Calculated properties

rhombohedral barium zirconate in R3̄; DFT-HSE06; computed band gap 5.88 eV [experiment: BaZrO3 (cubic perovskite, Pm-3m): band gap 5.3 eV]